First-principles data

Au3 Cs4 F1 (I$\bar{4}$m2, tetragonal); r2SCAN+rVV10; heat of formation -0.9 eV atom⁻¹
Cs4 F10 Pb3 (Pc, monoclinic); DFT (r2SCAN); average volume per atom 23 A^3/atom
Al1 B1 N2 (R3m, rhombohedral), +0.5% uniaxial strain parallel to [0001]; DFT (PBEsol); average volume per atom 8 A^3/atom
Cr1 O6 Sr2 V1 (Fm$\bar{3}$m, cubic); r2SCAN+rVV10; saturation magnetization 0.00 T